First-principles data

Q: What does r²SCAN give for RhCo₃ (Pm3̄m)?
A: The imaginary dielectric function ε2 (interband only) at 0.5 eV is 59, the imaginary dielectric function ε2 (interband only) at 0.75 eV is 40, the imaginary dielectric function ε2 (interband only) at 1 eV is 31, the imaginary dielectric function ε2 (interband only) at 1.25 eV is 30, the imaginary dielectric function ε2 (interband only) at 1.5 eV is 31 and the imaginary dielectric function ε2 (interband only) at 2 eV is 27.

Task: estimate the r2SCAN+rVV10 result for LaPdSb3 (Pbcm).
Answer: imaginary dielectric function ε2 (interband only) at 0.5 eV 79, imaginary dielectric function ε2 (interband only) at 0.75 eV 44, imaginary dielectric function ε2 (interband only) at 1 eV 34, imaginary dielectric function ε2 (interband only) at 1.25 eV 27, imaginary dielectric function ε2 (interband only) at 1.5 eV 23 and imaginary dielectric function ε2 (interband only) at 2 eV 17